When hexagonal ScZn4Ga intermetallic (P6/mmm) is calculated with r2SCAN meta-GGA, the width of hyperbolic range is 0.00 eV and the mean interband ε2 from 800 to 2500 nm is 34.